Simulation summary

compound, symmetry, system, theory, remark, result
Rb2KIrO6, Fm-3m, -, r2SCAN meta-GGA, -, volume 17.3 Å³/atom
CaCu4In, F-43m, +0.75% uniaxial strain along [001], DFT (PBEsol), without LO-TO splitting, highest zone-center phonon frequency 259 cm-1
non-crystalline Si-P-Mg-K-O (cation ratio Si:P:Mg:K = 75:11:8:6), -, -, r2SCAN+rVV10, a learned potential made the glass; this method failed its lab check; its conductivities tend to be low, Allen-Feldman thermal conductivity (100 K) 0.417 W/(m K); Allen-Feldman thermal conductivity (150 K) 0.574 W/(m K); Allen-Feldman thermal conductivity (200 K) 0.684 W/(m K); Allen-Feldman thermal conductivity (250 K) 0.764 W/(m K); Allen-Feldman thermal conductivity (400 K) 0.908 W/(m K); Allen-Feldman thermal conductivity (500 K) 0.960 W/(m K)
hexagonal VB2(10-11) grown on orthorhombic Bi2GeO5(110), -, -, r2SCAN+rVV10, -, shortest distance across 1.41 Å; interface dipole 1.09 eV
cubic AlP(110) deposited on trirutile Bi2MgO6(110), -, -, r2SCAN+rVV10 with HSE06 band edges, -, valence offset (film less substrate) 1.14 eV; conduction offset (film less substrate) 2.34 eV
body-centered tetragonal In(101)/cubic ZnAl2O4(111) stack, -, -, r2SCAN+rVV10 with HSE06 band edges, this method failed a lab check: a barrier's change between two metals on one substrate, electron barrier 2.29 eV; hole barrier 3.75 eV
BaSr2AlO4F, I4/mcm, Al vacancy, r2SCAN with HSE06 band edges, -, emission width at 300 K (electron capture at charge -2) 0.64 eV
YNiCu4, P-6m2, -, r2SCAN meta-GGA, -, states at the Fermi level per eV per atom of its element (Y 4d) 0.88; states at the Fermi level per eV per atom of its element (Ni 3d) 0.45; states at the Fermi level per eV per atom of its element (Cu 3d) 0.15
Ba5Se4S, Immm, conduction electrons, r2SCAN with spin–orbit coupling, -, Seebeck coefficient at 900 K (doping 1e+18 per cm³) -642 μV/K; Seebeck coefficient at 900 K (doping 1e+19 per cm³) -444 μV/K; Seebeck coefficient at 900 K (doping 1e+20 per cm³) -251 μV/K; Seebeck coefficient at 900 K (doping 1e+21 per cm³) -91 μV/K
PrCuSn2, Cmcm, -, r2SCAN meta-GGA, -, formation energy -0.54 eV/atom
Ba3Sn2S7, P21/c, -, r2SCAN+rVV10, -, distance to the next valence band 0.00 eV
Co in contact with a-HfO2, -, -, r2SCAN with HSE06 band edges, a learned potential made the glass; doubtful, hole barrier 3.58 eV
MgRh2Zn, P4/mmm, -, r2SCAN meta-GGA, -, reflectance (450 nm) 50 %; reflectance (550 nm) 47 %; reflectance (633 nm) 50 %; reflectance (650 nm) 53 %
CsPu(AsO4)2, P-3, -, r2SCAN meta-GGA, -, "sizes of spin moments (with spin-orbit coupling, Pu) 2.58 μB; net spin moment (with spin-orbit coupling) 2.84 μB per formula unit"
Pr2Ge2O7, P1, -, r2SCAN meta-GGA, 4f levels left out, energy above hull 0.0 meV/atom; density 5.83 g/cm³
ZnTe, P6422, -, r2SCAN+rVV10, -, mean Bader basin volume (Zn) 16.1 Å³; mean Bader basin volume (Te) 34.9 Å³
MgSn4Se5, R-3m, -0.5% (0001) biaxial strain, PET-OMat-S (machine-learned potential), -, "energy relative to the unstrained cell 0.240 meV/atom; mean in-plane stress, positive in tension -0.292 GPa"
stibioclaudetite (SbAsO3), P21/c, -, r2SCAN+rVV10, -, hole mass (along b) 2.1 m_e; hole mass (at 9° from the normal to the ab plane) 3.3 m_e; hole mass (at 9° from a) 8.4 m_e
MgHgSe2, C2/m, -, r2SCAN+rVV10, -, "electrons per atom (filled shells, Hg 5d) 9.9; band centre from the valence band top (filled shells, Hg 5d) -6.74 eV; electrons per atom (filled shells, Se 4p) 5.1; band centre from the valence band top (filled shells, Se 4p) -2.15 eV"
ZrSi2O6, C2/c, at 300 K, r2SCAN meta-GGA, -, lattice thermal conductivity 9.4 W/(m K); isotopically pure lattice thermal conductivity 9.4 W/(m K); lattice thermal conductivity in 100 nm grains 6.1 W/(m K); lattice thermal diffusivity 4.5 mm²/s; isochoric heat capacity 2.08 MJ/(m³ K); heat capacity weighted anharmonic linewidth percent of frequency 1.2
C6H8AuN3, C2/m, -, r2SCAN+rVV10, -, formation energy 0.01 eV/atom
Ca3Pd8Sb, R3m, -, r2SCAN meta-GGA, -, interband ε2 (0.5 eV) 67; interband ε2 (0.75 eV) 45; interband ε2 (1 eV) 31; interband ε2 (1.25 eV) 25; interband ε2 (1.5 eV) 26; interband ε2 (2 eV) 17
C11H16ClN5O2, Cc, -, r2SCAN+rVV10, -, distance to the next valence band 0.00 eV
ThCr2Si2-type ScCo2Si2, -, -, r2SCAN meta-GGA, -, shear modulus 106 GPa; Young's modulus 263 GPa
Ti2Rh5GaB2, P4/mbm, -, r2SCAN meta-GGA, -, states at the Fermi level per eV per atom of its element (Ti 3d) 0.81; states at the Fermi level per eV per atom of its element (Rh 4d) 0.48; states at the Fermi level per eV per atom of its element (Ga 4s) 0.022; states at the Fermi level per eV per atom of its element (Ga 4p) 0.13; states at the Fermi level per eV per atom of its element (B 2p) 0.099
Hf2VS2Se4, P3m1, -, rVV10, -, density of states within about 0.2 eV of the Fermi level 0.341 states/eV per atom; spin polarisation near the Fermi level 79.50 %; largest spin moment on one atom 1.256 μB
trigonal HfTe2(0001) grown on rhombohedral Bi2GeTe4(0001), -, -, r2SCAN+rVV10, -, shortest distance across 3.69 Å
CaTiN2, Pmmn, "(100) surface, 7.2 Å film", DFT-LDA, -, surface electron affinity 2.50 eV
amorphous As7Se60S33, -, -, r2SCAN+rVV10, a learned potential made the glass, harmonic heat capacity (500 K) 0.384 J/(g K); harmonic heat capacity (600 K) 0.387 J/(g K)
BaIr2In2, I4/mmm, -, r2SCAN meta-GGA, -, reflectance (450 nm) 55 %; reflectance (550 nm) 55 %; reflectance (633 nm) 55 %; reflectance (650 nm) 55 %
Y6RuSn2, P-62m, -, r2SCAN meta-GGA, -, density 5.81 g/cm³
KCO3, R-3c, -, DFT (PBEsol), -, shear modulus (Hill average) 5.54 GPa; Young's modulus (Hill average) 15.00 GPa; elastic constant C11 30.63 GPa; elastic constant C12 13.44 GPa; elastic constant C13 14.22 GPa; elastic constant C33 16.74 GPa